Calculated properties

La4H9 in P4/mmm, wavelength: 633, thickness: 10; r2SCAN+rVV10; minimum plasma energy over polarizations: 1.16 eV; width of the transparency window above the lowest plasmon: 0.00 eV; reflectance at 633 nm: 31 %; LSPR quality factor −ε′/ε″ (λ = 633 nm): 0.00; CIE 1976 lightness (L*): 58; colour coordinate a*: 7
SrMg2Ag in Cmcm, wavelength: 300, thickness: 10; PBE; minimum plasma energy over polarizations: 3.73 eV; reflectance at 300 nm: 58 %; LSPR quality factor −ε′/ε″ (λ = 300 nm): 1.39; CIE 1976 lightness (L*): 89; colour coordinate a*: -3; b* value: -4
MgZn2-type YRu2, wavelength: 250, thickness: 10; PBE; minimum plasma energy over polarizations: 3.58 eV; reflectance at 250 nm: 53 %; LSPR quality factor −ε′/ε″ (λ = 250 nm): 0.55; CIE 1976 lightness (L*): 84; colour coordinate a*: 2; b* value: 2
rutile tantalum(IV) oxide; r²SCAN; minimum plasma energy over polarizations: 2.98 eV; flat-surface absorptance averaged over the solar spectrum: 53 %; T_vis (daylight, 200 nm thick film): 5 %